According to r2SCAN+rVV10, Y4IrTe2S [P2/m] has an ωp of 2.77 eV, an rms band velocity at the Fermi level of 3.66 ×10⁵ m/s, a ρλ of 24.7 ×10⁻¹⁶ Ω m², a lowest Drude plasma frequency of 2.49 eV, a maximum plasma frequency of 2.99 eV and a ρλ along the most favorable axis of 21.2 ×10⁻¹⁶ Ω m².
At the DFT-r2SCAN level, calcium iridium gallium germanide (Ca2Ir3GaGe4) [P-4m2, #115] shows an ωp of 4.53 eV, an rms band velocity at the Fermi level of 5.25 ×10⁵ m/s, a ρλ of 13.2 ×10⁻¹⁶ Ω m², a lowest Drude plasma frequency of 2.82 eV, a maximum plasma frequency of 5.18 eV and a ρλ along the most favorable axis of 10.1 ×10⁻¹⁶ Ω m².
According to DFT-r2SCAN, SrRh2Sb2 [P4/nmm] has an ωp of 3.87 eV, an rms band velocity at the Fermi level of 5.05 ×10⁵ m/s, a ρλ of 17.5 ×10⁻¹⁶ Ω m², a lowest Drude plasma frequency of 2.26 eV, a maximum plasma frequency of 4.47 eV and a ρλ along the most favorable axis of 12.9 ×10⁻¹⁶ Ω m².
According to DFT-r2SCAN, zirconium tin antimonide (Zr3Sn4Sb2) [C2, #5] has an ωp of 3.67 eV, an rms band velocity at the Fermi level of 6.05 ×10⁵ m/s, a ρλ of 24.8 ×10⁻¹⁶ Ω m², a lowest Drude plasma frequency of 3.55 eV, a maximum plasma frequency of 3.76 eV and a ρλ along the most favorable axis of 22.9 ×10⁻¹⁶ Ω m².
At the DFT-r2SCAN level, the La-Ni-Sn compound La4Ni3Sn [Pmm2, #25] shows an ωp of 2.07 eV, an rms band velocity at the Fermi level of 2.29 ×10⁵ m/s, a ρλ of 29.8 ×10⁻¹⁶ Ω m², a lowest Drude plasma frequency of 1.66 eV, a maximum plasma frequency of 2.51 eV and a ρλ along the most favorable axis of 19.9 ×10⁻¹⁶ Ω m².
According to DFT-r2SCAN, Ti3Ni7 [P-1] has an ωp of 1.99 eV, an rms band velocity at the Fermi level of 1.60 ×10⁵ m/s, a ρλ of 21.3 ×10⁻¹⁶ Ω m², a lowest Drude plasma frequency of 1.82 eV, a maximum plasma frequency of 2.20 eV and a ρλ along the most favorable axis of 17.5 ×10⁻¹⁶ Ω m².
According to DFT-r2SCAN, barium gallium nitride (BaGaN) [Cm, #8] has an ωp of 2.06 eV, an rms band velocity at the Fermi level of 3.36 ×10⁵ m/s, a ρλ of 46.6 ×10⁻¹⁶ Ω m², a lowest Drude plasma frequency of 0.85 eV, a maximum plasma frequency of 2.51 eV and a ρλ along the most favorable axis of 31.3 ×10⁻¹⁶ Ω m².
At the DFT-r2SCAN level, lanthanum ruthenium iridium germanide (La2RuIr3Ge4) [P-4m2, #115] shows an ωp of 3.68 eV, an rms band velocity at the Fermi level of 4.53 ×10⁵ m/s, a ρλ of 17.9 ×10⁻¹⁶ Ω m², a lowest Drude plasma frequency of 1.63 eV, a maximum plasma frequency of 4.36 eV and a ρλ along the most favorable axis of 13.1 ×10⁻¹⁶ Ω m².
At the DFT-r2SCAN level, magnesium iridium silicide (Mg2Ir3Si) [R-3m, #166] shows an ωp of 3.64 eV, an rms band velocity at the Fermi level of 3.22 ×10⁵ m/s, a ρλ of 13.7 ×10⁻¹⁶ Ω m², a lowest Drude plasma frequency of 2.95 eV, a maximum plasma frequency of 4.74 eV and a ρλ along the most favorable axis of 9.24 ×10⁻¹⁶ Ω m².
According to DFT-r2SCAN, the Y-Pt-Zn compound Y2Pt9Zn [P4/mmm, #123] has an ωp of 4.01 eV, an rms band velocity at the Fermi level of 3.66 ×10⁵ m/s, a ρλ of 12.4 ×10⁻¹⁶ Ω m², a lowest Drude plasma frequency of 2.84 eV, a maximum plasma frequency of 4.49 eV and a ρλ along the most favorable axis of 10.2 ×10⁻¹⁶ Ω m².
At the DFT-r2SCAN level, La6Rh3Sn [P21/m] shows an ωp of 1.60 eV, an rms band velocity at the Fermi level of 1.94 ×10⁵ m/s, a ρλ of 41.0 ×10⁻¹⁶ Ω m², a lowest Drude plasma frequency of 1.38 eV, a maximum plasma frequency of 1.72 eV and a ρλ along the most favorable axis of 36.5 ×10⁻¹⁶ Ω m².
According to DFT-r2SCAN, the Ti-Fe-Rh compound Ti2FeRh [P4/mmm, #123] has an ωp of 4.26 eV, an rms band velocity at the Fermi level of 4.12 ×10⁵ m/s, a ρλ of 11.7 ×10⁻¹⁶ Ω m², a lowest Drude plasma frequency of 4.05 eV, a maximum plasma frequency of 4.66 eV and a ρλ along the most favorable axis of 10.4 ×10⁻¹⁶ Ω m².
According to DFT-r2SCAN, La2NiGe3 [Fmmm] has an ωp of 2.61 eV, an rms band velocity at the Fermi level of 3.35 ×10⁵ m/s, a ρλ of 25.0 ×10⁻¹⁶ Ω m², a lowest Drude plasma frequency of 2.40 eV, a maximum plasma frequency of 2.80 eV and a ρλ along the most favorable axis of 21.4 ×10⁻¹⁶ Ω m².
According to r2SCAN+rVV10, Y3Zr2Sb3 [P63/mcm] has an ωp of 2.94 eV, an rms band velocity at the Fermi level of 4.25 ×10⁵ m/s, a ρλ of 25.7 ×10⁻¹⁶ Ω m², a lowest Drude plasma frequency of 2.64 eV, a maximum plasma frequency of 3.47 eV and a ρλ along the most favorable axis of 20.2 ×10⁻¹⁶ Ω m².
At the DFT-r2SCAN level, the La-Au-Sn compound La3Au2Sn4 [C2/m, #12] shows an ωp of 2.51 eV, an rms band velocity at the Fermi level of 3.51 ×10⁵ m/s, a ρλ of 30.2 ×10⁻¹⁶ Ω m², a lowest Drude plasma frequency of 1.98 eV, a maximum plasma frequency of 3.09 eV and a ρλ along the most favorable axis of 22.2 ×10⁻¹⁶ Ω m².
At the DFT-r2SCAN level, the La-Au-In-Sn compound La2Au4InSn3 [P-4m2, #115] shows an ωp of 4.51 eV, an rms band velocity at the Fermi level of 7.23 ×10⁵ m/s, a ρλ of 18.3 ×10⁻¹⁶ Ω m², a lowest Drude plasma frequency of 3.60 eV, a maximum plasma frequency of 4.91 eV and a ρλ along the most favorable axis of 15.3 ×10⁻¹⁶ Ω m².
At the DFT-r2SCAN level, iridium indium antimonide (Ir4InSb12) [Im-3, #204] shows an ωp of 2.25 eV, an rms band velocity at the Fermi level of 3.65 ×10⁵ m/s and a ρλ of 37.2 ×10⁻¹⁶ Ω m².
According to DFT-r2SCAN, Sr2Cu4GeAs3 [P-4m2] has an ωp of 2.91 eV, an rms band velocity at the Fermi level of 4.20 ×10⁵ m/s, a ρλ of 26.6 ×10⁻¹⁶ Ω m², a lowest Drude plasma frequency of 2.20 eV, a maximum plasma frequency of 3.21 eV and a ρλ along the most favorable axis of 22.3 ×10⁻¹⁶ Ω m².
According to DFT-r2SCAN, the Fe-Co-Rh compound Fe5CoRh2 [I4/mmm, #139] has an ωp of 4.43 eV, an rms band velocity at the Fermi level of 6.76 ×10⁵ m/s, a ρλ of 19.7 ×10⁻¹⁶ Ω m², a lowest Drude plasma frequency of 4.37 eV, a maximum plasma frequency of 4.55 eV and a ρλ along the most favorable axis of 18.3 ×10⁻¹⁶ Ω m².
At the DFT-r2SCAN level, strontium iridium copper silicide (SrIrCuSi2) [I-4m2, #119] shows an ωp of 4.98 eV, an rms band velocity at the Fermi level of 6.48 ×10⁵ m/s, a ρλ of 13.5 ×10⁻¹⁶ Ω m², a lowest Drude plasma frequency of 4.79 eV, a maximum plasma frequency of 5.07 eV and a ρλ along the most favorable axis of 12.8 ×10⁻¹⁶ Ω m².
According to DFT-r2SCAN, the Zr-Ni-Pd compound Zr2Ni2Pd [P4/mbm, #127] has an ωp of 3.56 eV, an rms band velocity at the Fermi level of 3.50 ×10⁵ m/s, a ρλ of 14.7 ×10⁻¹⁶ Ω m², a lowest Drude plasma frequency of 3.04 eV, a maximum plasma frequency of 4.42 eV and a ρλ along the most favorable axis of 9.96 ×10⁻¹⁶ Ω m².
According to DFT-r2SCAN, Gd2Co17 [R-3m] has an ωp of 3.51 eV, an rms band velocity at the Fermi level of 2.63 ×10⁵ m/s, a ρλ of 16.5 ×10⁻¹⁶ Ω m², a lowest Drude plasma frequency of 3.47 eV, a maximum plasma frequency of 3.58 eV and a ρλ along the most favorable axis of 15.6 ×10⁻¹⁶ Ω m².
According to DFT-r2SCAN, the Y-Mg-Ni compound Y4Mg5Ni2 [P2/m, #10] has an ωp of 3.15 eV, an rms band velocity at the Fermi level of 3.71 ×10⁵ m/s, a ρλ of 20.4 ×10⁻¹⁶ Ω m², a lowest Drude plasma frequency of 2.93 eV, a maximum plasma frequency of 3.49 eV and a ρλ along the most favorable axis of 17.5 ×10⁻¹⁶ Ω m².
At the r2SCAN+rVV10 level, Ni5SbTe2 [I4/mmm] shows an ωp of 3.81 eV, an rms band velocity at the Fermi level of 3.94 ×10⁵ m/s, a ρλ of 13.8 ×10⁻¹⁶ Ω m², a lowest Drude plasma frequency of 1.56 eV, a maximum plasma frequency of 4.53 eV and a ρλ along the most favorable axis of 9.80 ×10⁻¹⁶ Ω m².
At the DFT-r2SCAN level, titanium tin nitride (Ti4Sn2N) [Pbam, #55] shows an ωp of 3.06 eV, an rms band velocity at the Fermi level of 2.63 ×10⁵ m/s, a ρλ of 15.1 ×10⁻¹⁶ Ω m², a lowest Drude plasma frequency of 1.88 eV, a maximum plasma frequency of 4.42 eV and a ρλ along the most favorable axis of 7.81 ×10⁻¹⁶ Ω m².
According to DFT-r2SCAN, the Ga-Al compound Ga4Al3 [P6_3/m, #176] has an ωp of 6.41 eV, an rms band velocity at the Fermi level of 9.45 ×10⁵ m/s, a ρλ of 12.1 ×10⁻¹⁶ Ω m², a lowest Drude plasma frequency of 5.07 eV, a maximum plasma frequency of 8.47 eV and a ρλ along the most favorable axis of 7.19 ×10⁻¹⁶ Ω m².
According to DFT-r2SCAN, Y5Ir2Ga [I4/mcm] has an ωp of 2.33 eV, an rms band velocity at the Fermi level of 2.44 ×10⁵ m/s, a ρλ of 24.4 ×10⁻¹⁶ Ω m², a lowest Drude plasma frequency of 2.20 eV, a maximum plasma frequency of 2.56 eV and a ρλ along the most favorable axis of 20.3 ×10⁻¹⁶ Ω m².
At the DFT-r2SCAN level, the La-In-Al compound La11In9Al4 [Cmmm, #65] shows an ωp of 1.37 eV, an rms band velocity at the Fermi level of 1.96 ×10⁵ m/s, a ρλ of 56.5 ×10⁻¹⁶ Ω m², a lowest Drude plasma frequency of 1.28 eV, a maximum plasma frequency of 1.44 eV and a ρλ along the most favorable axis of 53.0 ×10⁻¹⁶ Ω m².
According to DFT-r2SCAN, La2Au4GaSn3 [P-4m2] has an ωp of 4.71 eV, an rms band velocity at the Fermi level of 7.39 ×10⁵ m/s, a ρλ of 17.3 ×10⁻¹⁶ Ω m², a lowest Drude plasma frequency of 3.82 eV, a maximum plasma frequency of 5.10 eV and a ρλ along the most favorable axis of 14.8 ×10⁻¹⁶ Ω m².
At the DFT-r2SCAN level, the Sc-Cu-Zn compound Sc3Cu4Zn2 [C2/m, #12] shows an ωp of 3.88 eV, an rms band velocity at the Fermi level of 3.91 ×10⁵ m/s, a ρλ of 14.0 ×10⁻¹⁶ Ω m², a lowest Drude plasma frequency of 3.07 eV, a maximum plasma frequency of 4.50 eV and a ρλ along the most favorable axis of 10.6 ×10⁻¹⁶ Ω m².
At the DFT-r2SCAN level, Au5Al [Cmmm] shows an ωp of 7.22 eV, an rms band velocity at the Fermi level of 11.0 ×10⁵ m/s, a ρλ of 10.7 ×10⁻¹⁶ Ω m², a lowest Drude plasma frequency of 6.56 eV, a maximum plasma frequency of 7.57 eV and a ρλ along the most favorable axis of 9.59 ×10⁻¹⁶ Ω m².
At the DFT-r2SCAN level, the Ti-Co-Pt compound Ti4Co2Pt3 [P-3m1, #164] shows an ωp of 2.04 eV, an rms band velocity at the Fermi level of 2.19 ×10⁵ m/s, a ρλ of 27.9 ×10⁻¹⁶ Ω m², a lowest Drude plasma frequency of 1.80 eV, a maximum plasma frequency of 2.45 eV and a ρλ along the most favorable axis of 19.1 ×10⁻¹⁶ Ω m².